{"formula": "LaScSb", "sg": "I4/mmm", "case": "dilute Si solute", "xc": "r²SCAN+rVV10", "remark": "it replaces Sb; with a chemical potential of -3.01 eV for the replaced atom", "solution enthalpy referenced to the pure solute element [eV]": -1.95}
{"formula": "θ-TaN", "sg": "P-6m2", "case": "dilute Mg solute on Ta's site", "xc": "DFT-r2SCAN", "remark": "with a chemical potential of -1.59 eV for the replaced atom", "solution enthalpy referenced to the pure solute element [eV]": 0.93}
{"formula": "beta-MoB2", "sg": "R-3m", "case": "dilute Cu solute", "xc": "DFT-r2SCAN", "remark": "it replaces Mo; with a chemical potential of -1.35 eV for the replaced atom", "solution enthalpy referenced to the pure solute element [eV]": 1.11}
{"formula": "Hf5Ge3", "sg": "P63/mcm", "case": "dilute B solute on Ge's site", "xc": "DFT-r2SCAN", "remark": "with a chemical potential of -1.13 eV for the replaced atom", "solution enthalpy referenced to the pure solute element [eV]": 0.27}
{"formula": "C15 LaNi2", "sg": "Fd-3m", "case": "single aluminum impurity atom", "xc": "DFT-r2SCAN", "remark": "it replaces Ni; with a chemical potential of -0.3 eV for the replaced atom", "solution enthalpy referenced to the pure solute element [eV]": -0.54}
{"formula": "CaPtAl", "sg": "Pnma", "case": "single copper impurity atom", "xc": "DFT-r2SCAN", "remark": "it replaces Pt; with a chemical potential of -2.37 eV for the replaced atom", "solution enthalpy referenced to the pure solute element [eV]": -0.08}
{"formula": "NiAs-type ScTe", "sg": "P63/mmc", "case": "single copper impurity atom", "xc": "r²SCAN+rVV10", "remark": "it replaces Te; with a chemical potential of -2.6 eV for the replaced atom", "solution enthalpy referenced to the pure solute element [eV]": 0.46}
{"formula": "PbOsO3", "sg": "Fd-3m", "case": "single copper impurity atom", "xc": "DFT-r2SCAN", "remark": "it replaces Os; with a chemical potential of 0.0 eV for the replaced atom", "solution enthalpy referenced to the pure solute element [eV]": 0.01}
{"formula": "SrNi4Sn2", "sg": "I4/mcm", "case": "single iridium impurity atom", "xc": "DFT-r2SCAN", "remark": "it replaces Ni; with a chemical potential of 0.0 eV for the replaced atom", "solution enthalpy referenced to the pure solute element [eV]": 0.03}
{"formula": "awaruite (FeNi3)", "case": "single tellurium impurity atom", "xc": "DFT-r2SCAN", "remark": "it replaces Fe; with a chemical potential of -0.51 eV for the replaced atom", "solution enthalpy referenced to the pure solute element [eV]": 0.86}
{"formula": "C40 VSi2", "sg": "P6422", "case": "dilute Sb solute", "xc": "DFT-r2SCAN", "remark": "it replaces Si; with a chemical potential of -0.29 eV for the replaced atom", "solution enthalpy referenced to the pure solute element [eV]": 1.91}
{"formula": "NbMn2", "sg": "P63/mmc", "case": "single copper impurity atom", "xc": "DFT-r2SCAN", "remark": "it replaces Mn; with a chemical potential of -0.08 eV for the replaced atom", "solution enthalpy referenced to the pure solute element [eV]": 0.18}
{"formula": "ScZrN2", "sg": "P4/mmm", "case": "dilute Ga solute", "xc": "DFT-r2SCAN", "remark": "it replaces Sc; with a chemical potential of -3.49 eV for the replaced atom", "solution enthalpy referenced to the pure solute element [eV]": 1.64}
{"formula": "Y5Ge3", "sg": "P63/mcm", "case": "single arsenic impurity atom", "xc": "DFT-r2SCAN", "remark": "it replaces Ge; with a chemical potential of -2.47 eV for the replaced atom", "solution enthalpy referenced to the pure solute element [eV]": -3.41}
{"formula": "MnCo2Ga8", "sg": "Cmmm", "case": "single gold impurity atom", "xc": "DFT-r2SCAN", "remark": "it replaces Ga; with a chemical potential of -0.08 eV for the replaced atom", "solution enthalpy referenced to the pure solute element [eV]": -0.06}
{"formula": "α-Nb2C", "sg": "Pnma", "case": "dilute substitutional O impurity at the C site", "xc": "DFT-r2SCAN", "remark": "with a chemical potential of -1.77 eV for the replaced atom", "solution enthalpy referenced to the pure solute element [eV]": -4.21}
{"formula": "stannite-type Cu2ZnGeTe4", "case": "single silicon impurity atom", "xc": "r²SCAN+rVV10", "remark": "it replaces Ge; with a chemical potential of -0.14 eV for the replaced atom", "solution enthalpy referenced to the pure solute element [eV]": -0.15}
{"formula": "SrPdIn4", "sg": "Cmcm", "case": "single arsenic impurity atom", "xc": "DFT-r2SCAN", "remark": "it replaces In; with a chemical potential of -0.16 eV for the replaced atom", "solution enthalpy referenced to the pure solute element [eV]": -0.06}
{"formula": "NbAs", "sg": "I41md", "case": "single sulfur impurity atom", "xc": "DFT-r2SCAN", "remark": "it replaces As; with a chemical potential of -1.25 eV for the replaced atom", "solution enthalpy referenced to the pure solute element [eV]": -1.88}
{"formula": "Ru", "case": "single cobalt impurity atom", "xc": "DFT-r2SCAN", "remark": "it replaces Ru", "solution enthalpy referenced to the pure solute element [eV]": 0.62, "enthalpy of dissolution per solute atom at saturation [eV]": 0.62, "solute-induced volume change [Å³ per solute atom]": -2.3, "magnetic moment m of the solute [μ_B]": 1.6}
{"formula": "Co2Si", "sg": "Pnma", "case": "dilute S solute", "xc": "DFT-r2SCAN", "remark": "it replaces Si; with a chemical potential of -0.96 eV for the replaced atom", "solution enthalpy referenced to the pure solute element [eV]": 0.29}
{"formula": "AlB2-type ZrB2", "sg": "P6/mmm", "case": "single aluminum impurity atom", "xc": "DFT-r2SCAN", "remark": "it replaces Zr; with a chemical potential of -3.19 eV for the replaced atom", "solution enthalpy referenced to the pure solute element [eV]": 0.39}
{"formula": "Ti6Ni16Si7", "sg": "Fm-3m", "case": "single scandium impurity atom", "xc": "DFT-r2SCAN", "remark": "it replaces Ti; with a chemical potential of -1.59 eV for the replaced atom", "solution enthalpy referenced to the pure solute element [eV]": -1.75}
{"formula": "Mo", "case": "single tantalum impurity atom", "xc": "DFT-r2SCAN", "remark": "it replaces Mo", "solution enthalpy referenced to the pure solute element [eV]": -0.61, "enthalpy of dissolution per solute atom at saturation [eV]": -0.02, "solute-induced volume change [Å³ per solute atom]": 2.0, "maximum binding energy between the solute and a neighbouring vacancy [eV]": -0.07}